When orthorhombic Nd₂AlO₃ (Immm, orthorhombic) is calculated with DFT-PBEsol (remark: 4f moments left out), the net moment per formula unit is 0.00 μB. We ran DFT-r2SCAN on FeRu5Sn6 (C2/m) (remark: another spin order may be lower) and found that its net magnetic moment is 5.75 μB/formula unit. When cubic Cl<sub>3</sub>CsPb is calculated with DFT-r2SCAN, the net magnetic moment is 0.00 μB/formula unit. When langasite-type Ba<sub>3</sub>O<sub>14</sub>P<sub>2</sub>TeZn<sub>3</sub> is calculated with DFT-HSE06, the net moment per formula unit is 0.00 μB. We ran DFT-r2SCAN on Dy2CoSi2 (C2/m) (remark: 4f moments left out; the magnetic order is undecided) and found that its total spin moment is 0.2 μB/formula unit. When AlO<sub>3</sub>Ti (C2) is calculated with r²SCAN+U, the M<sub>tot</sub> per f.u. is 0.00 μB. We ran WC on CsMn2P2 (I4/mmm) (remark: doubtful: the run may have ended in a false, metastable or unconverged electronic or spin state; other calculations of this phase find no net moment) and found that its total magnetic moment is 3.56 μB/formula unit. When GaLi<sub>2</sub>MnO<sub>4</sub> (C2) is calculated with PBE+U (remark: another spin order may be lower), the magnetic moment is 1.34 μB/formula unit. When O<sub>5</sub>PV (P4/nmm) is calculated with r²SCAN+rVV10, the total spin moment is 0.00 μB per formula unit. We ran DFT-r2SCAN on CeZr5N8 (Pmn21) and found that its magnetic moment is 0.00 μB/formula unit. We ran r²SCAN+rVV10 on AsCdCs (P-6m2) and found that its magnetic moment is 0.00 μB/formula unit. We ran DFT-r2SCAN on CeOsPN (P4/nmm) and found that its net magnetic moment is 0.00 μB per formula unit. When B<sub>4</sub>InMo<sub>4</sub> (Pmmn) is calculated with DFT-r2SCAN, the total magnetic moment is 0.00 μB/formula unit. We ran DFT-r2SCAN on HfNi<sub>2</sub>Ti (Amm2) and found that its magnetic moment per formula unit is 0.00 μB. We ran DFT-r2SCAN on Ca2PtGe3 (Pmm2) and found that its total spin moment is 0.00 μB per formula unit. We ran r²SCAN+rVV10 on Cr<sub>2</sub>SeTe<sub>2</sub> (R-3m) and found that its magnetic moment is 0.00 μB/formula unit. We ran DFT-r2SCAN on Cs<sub>3</sub>O<sub>8</sub>ScV<sub>2</sub> (P-3m1) and found that its total spin moment is 0.00 μB per formula unit. When Co<sub>2</sub>FeIr<sub>2</sub> (P6<sub>3</sub>/mmc) is calculated with DFT-r2SCAN, the magnetic moment per formula unit is 1.15 μB. When Ba4RuSi (P4/nmm) is calculated with DFT-r2SCAN, the magnetic moment is 0.00 μB/formula unit. We ran DFT-PBEsol on FeTl<sub>2</sub> (I4<sub>1</sub>/amd) (remark: another spin order may be lower) and found that its total magnetic moment per formula unit is 2.21 μB. When Cd9O2S7 (P21) is calculated with r²SCAN+rVV10, the net magnetic moment is 0.00 μB per formula unit. When Y5RuIn4 (P4/mmm) is calculated with DFT-r2SCAN, the magnetic moment is 0.00 μB/formula unit. When HfO2 (Pca21) is calculated with PBE0, the total magnetic moment per formula unit is 0.00 μB. We ran DFT-r2SCAN on Ta3NbV4O20 (Pm) and found that its magnetic moment is 0.00 μB per formula unit.